Simulation summary

trigonal AgCaF₆La [P3], conduction-band electrons
functional: r²SCAN + spin-orbit coupling
thermoelectric power at 300 K and a carrier density of 1e+18 cm⁻³: -453 μV/K
thermoelectric power at 300 K and a carrier density of 1e+19 cm⁻³: -259 μV/K
thermoelectric power at 300 K and a carrier density of 1e+20 cm⁻³: -96 μV/K
thermoelectric power at 300 K and a carrier density of 1e+21 cm⁻³: -23 μV/K

orthorhombic O₄SeSiY₂ [Pbcm], p-type carriers
functional: HSE06 + spin-orbit coupling
thermoelectric power at 300 K and a carrier density of 1e+18 cm⁻³: 661 μV/K
thermoelectric power at 300 K and a carrier density of 1e+19 cm⁻³: 463 μV/K
thermoelectric power at 300 K and a carrier density of 1e+20 cm⁻³: 267 μV/K
thermoelectric power at 300 K and a carrier density of 1e+21 cm⁻³: 83 μV/K

orthorhombic AgLaS₂SeSr [Cmcm], conduction-band electrons
functional: r²SCAN + spin-orbit coupling
thermoelectric power at 300 K and a carrier density of 1e+18 cm⁻³: -523 μV/K
thermoelectric power at 300 K and a carrier density of 1e+19 cm⁻³: -327 μV/K
thermoelectric power at 300 K and a carrier density of 1e+20 cm⁻³: -143 μV/K
thermoelectric power at 300 K and a carrier density of 1e+21 cm⁻³: -35 μV/K

triclinic CdC₇H₂O₆·3H₂O [P1], p-type carriers
functional: r²SCAN + spin-orbit coupling
thermoelectric power at 300 K and a carrier density of 1e+18 cm⁻³: 689 μV/K
thermoelectric power at 300 K and a carrier density of 1e+19 cm⁻³: 492 μV/K
thermoelectric power at 300 K and a carrier density of 1e+20 cm⁻³: 297 μV/K
thermoelectric power at 300 K and a carrier density of 1e+21 cm⁻³: 126 μV/K

tetragonal AgCr₂O₈Sc [I-4m2], p-type carriers
functional: r²SCAN + spin-orbit coupling
remark: The undoped crystal's own electrons and holes change the coefficient by 10 μV/K or more up to 10¹⁸ per cm³ at 600 K and up to 10¹⁹ at 900 K, and the second set's often at heavier doping and lower temperature too. Those values, of which some even have their sign reversed, hang on the gap, and on giving electrons and holes the same relaxation time. r2SCAN usually makes a gap too narrow. HSE06 gives these bands a gap of 1.73 eV
thermoelectric power at 300 K and a carrier density of 1e+18 cm⁻³: 614 μV/K
thermoelectric power at 300 K and a carrier density of 1e+19 cm⁻³: 417 μV/K
thermoelectric power at 300 K and a carrier density of 1e+20 cm⁻³: 226 μV/K
thermoelectric power at 300 K and a carrier density of 1e+21 cm⁻³: 79 μV/K

monoclinic ordered ZnSnSb₁.₅P₀.₅ [C2], p-type carriers
functional: HSE06 + spin-orbit coupling
thermoelectric power at 300 K and a carrier density of 1e+18 cm⁻³: 327 μV/K
thermoelectric power at 300 K and a carrier density of 1e+19 cm⁻³: 159 μV/K
thermoelectric power at 300 K and a carrier density of 1e+20 cm⁻³: 69 μV/K

Na2HPO3 [P21/c], holes
functional: HSE06 + spin-orbit coupling
remark: The holes are so heavy that they may hop rather than move in bands, which the calculation assumes
thermoelectric power at 300 K and a carrier density of 1e+18 cm⁻³: 728 μV/K
thermoelectric power at 300 K and a carrier density of 1e+19 cm⁻³: 530 μV/K
thermoelectric power at 300 K and a carrier density of 1e+20 cm⁻³: 335 μV/K
thermoelectric power at 300 K and a carrier density of 1e+21 cm⁻³: 158 μV/K

monoclinic O₅TeW [Cc], p-type carriers
functional: r²SCAN + spin-orbit coupling
thermoelectric power at 300 K and a carrier density of 1e+18 cm⁻³: 577 μV/K
thermoelectric power at 300 K and a carrier density of 1e+19 cm⁻³: 381 μV/K
thermoelectric power at 300 K and a carrier density of 1e+20 cm⁻³: 206 μV/K
thermoelectric power at 300 K and a carrier density of 1e+21 cm⁻³: 86 μV/K

BaBeF4 [Pnma], holes
functional: HSE06 + spin-orbit coupling
remark: The holes are so heavy that they may hop rather than move in bands, which the calculation assumes
thermoelectric power at 300 K and a carrier density of 1e+18 cm⁻³: 841 μV/K
thermoelectric power at 300 K and a carrier density of 1e+19 cm⁻³: 643 μV/K
thermoelectric power at 300 K and a carrier density of 1e+20 cm⁻³: 445 μV/K
thermoelectric power at 300 K and a carrier density of 1e+21 cm⁻³: 250 μV/K

trigonal Hf₂O₉Sr₃Ti [P-3m1], p-type carriers
functional: r²SCAN + spin-orbit coupling
thermoelectric power at 300 K and a carrier density of 1e+18 cm⁻³: 726 μV/K
thermoelectric power at 300 K and a carrier density of 1e+19 cm⁻³: 528 μV/K
thermoelectric power at 300 K and a carrier density of 1e+20 cm⁻³: 332 μV/K
thermoelectric power at 300 K and a carrier density of 1e+21 cm⁻³: 153 μV/K

tetragonal ordered HgGe₀.₅Si₀.₅P₂ [I-4], conduction-band electrons
functional: HSE06 + spin-orbit coupling
thermoelectric power at 300 K and a carrier density of 1e+18 cm⁻³: -242 μV/K
thermoelectric power at 300 K and a carrier density of 1e+19 cm⁻³: -135 μV/K
thermoelectric power at 300 K and a carrier density of 1e+20 cm⁻³: -61 μV/K

orthorhombic BaO₆Te₂ [Cmcm], p-type carriers
functional: r²SCAN + spin-orbit coupling
thermoelectric power at 300 K and a carrier density of 1e+18 cm⁻³: 680 μV/K
thermoelectric power at 300 K and a carrier density of 1e+19 cm⁻³: 482 μV/K
thermoelectric power at 300 K and a carrier density of 1e+20 cm⁻³: 285 μV/K
thermoelectric power at 300 K and a carrier density of 1e+21 cm⁻³: 114 μV/K